DFT results

[r2SCAN with HSE06 band edges] ScRe2/GaSb (110) (remark: this method failed its lab check): barrier height ΦBn = 0.12 eV, barrier height ΦBp = 0.42 eV
[r2SCAN with HSE06 band edges] YIn3 on InAlP2(001) (remark: this method failed its lab check): barrier height ΦBn = 0.65 eV, barrier height ΦBp = 1.58 eV
[r2SCAN+rVV10 with HSE06 band edges] WN (10-12) (P-6m2) contact on AlAs (100) (F-43m) (remark: this method failed a lab check: a barrier's change between two metals on one substrate): barrier height ΦBn = 1.11 eV, barrier height ΦBp = 0.87 eV
[r2SCAN+rVV10 with HSE06 band edges] Al (111) (Fm-3m) contact on NiTiO3 (0001) (R-3) (remark: this method failed a lab check: a barrier's change between two metals on one substrate): barrier height ΦBn = 0.956 eV, barrier height ΦBp = 3.21 eV